{"compound": "InFeCrO4", "space_group": "R3m, rhombohedral", "method": "PET-OMat-S (machine-learned potential)", "volume of the unit cell (hexagonal axes, Z = 3) [Å³]": 263.7}
{"compound": "Ni4SnGe3", "space_group": "P2_1/m, monoclinic", "method": "r²SCAN", "unit cell volume [Å³]": 227.8, "number of formula units Z": 2}
{"compound": "AlPaO4", "space_group": "I4_1/amd, tetragonal", "method": "r²SCAN", "unit cell volume [Å³]": 307.7, "number of formula units Z": 4, "volume per atom [Å³]": 12.82}
{"compound": "ZrVW", "space_group": "Imma, orthorhombic", "method": "PET-OMat-S (machine-learned potential)", "unit cell volume [Å³]": 212.1, "number of atoms in the cell": 12}
{"compound": "Li2CdF6", "space_group": "Fm-3m, cubic", "method": "GGA-PBEsol", "unit-cell volume [Å³]": 469.5, "number of atoms in the cell": 36}
{"compound": "RuO2", "space_group": "P42/mnm", "method": "WC", "volume of the conventional unit cell (Z = 2) [Å³]": 61.59, "volume per atom [Å³]": 10.26}
{"compound": "HgZn2S2Se", "space_group": "Imm2", "method": "Stillinger-Weber (force field)", "cell volume [Å³]": 270.1, "number of formula units Z": 2, "volume per atom [Å³]": 22.51}
{"compound": "zinc-blende ZnSe", "method": "BLYP", "unit-cell volume (8 atoms) [Å³]": 202.7}
{"compound": "antiperovskite Mn3PtN", "space_group": "Pm-3m, cubic", "method": "HSE", "remark": "not the ground state", "cell volume [Å³]": 66.13, "number of formula units Z": 1, "volume per atom [Å³]": 13.23}
{"compound": "Ba8Sr8Ca8Mo7TeO48", "space_group": "F-43m, cubic", "method": "r²SCAN", "unit cell volume [Å³]": 4608, "number of formula units Z": 4, "volume per atom [Å³]": 14.40}
{"compound": "FeAlMoO4", "space_group": "Imma, orthorhombic", "method": "r²SCAN+U", "unit cell volume [Å³]": 306.0, "number of atoms in the cell": 28}
{"compound": "IrNi6Ag", "space_group": "P4/mmm, tetragonal", "method": "PET-OMat-S (machine-learned potential)", "unit cell volume (8 atoms) [Å³]": 97.09, "volume per atom [Å³]": 12.14}